Computed values

[r2SCAN meta-GGA] ordered Mg0.125Zn0.875Se (space group F-43m): specific heat (300 K) = 0.341 J/g·K
[r2SCAN meta-GGA] chalcopyrite CuInS2 (space group I-42d): specific heat (300 K) = 0.382 J/g·K
[r2SCAN meta-GGA] ordered Ge0.75Si0.25O2 (space group P3_221): specific heat (300 K) = 0.540 J/g·K
[r2SCAN meta-GGA] F3Nb2O2 (space group C2/c): specific heat (300 K) = 0.513 J/g·K